DFT results

Cu2GaAlTe4 (#82), temperature: 300 / Boltzmann equation in PBEsol / isotropic average of κ_ph at T = 300 K from the Peierls-Boltzmann equation at the PBEsol level 12.16 W/m-K / smallest eigenvalue of κ_lat (PBEsol, phonon BTE, T = 300 K) 12.06 W/m-K / PBEsol-BTE phonon thermal conductivity anisotropy factor (maximum/minimum) at T = 300 K 1.01 / phonon ⟨Γ/ω⟩ at 300 K (PBEsol, BTE) 1.10 % / κ_C/(κ_P + κ_C) at T = 300 K (PBEsol phonon BTE) 1.00 %